Computed values

crystal & space group & case & functional & remark & result \\
\hline
wurtzite BeO & P6_3mc, hexagonal & oxygen vacancy adjacent to a fluorine atom occupying an oxygen lattice site (V(O)–F(O)) & DFT-r2SCAN & - & Eb for F(O)• + V(O)•• → (F(O)-V(O))••• (positive means attraction) -1.14 eV; Eb for F(O)• + V(O)× → (F(O)-V(O))• (positive means attraction) 0.07 eV; Eb for F(O)× + V(O)× → (F(O)-V(O))× (positive means attraction) 1.22 eV; Eb for F(O)′ + V(O)× → (F(O)-V(O))′ (positive means attraction) 1.30 eV \\
zincblende SiC & - & silicon vacancy adjacent to a boron atom occupying a carbon lattice site (V(Si)–B(C)) & DFT-r2SCAN & B_C–v_Si(-1) can rearrange into a lower defect; v_Si can rearrange into a lower defect & Eb for B(C)′ + V(Si)× → (B(C)-V(Si))′ (positive means attraction) 1.33 eV \\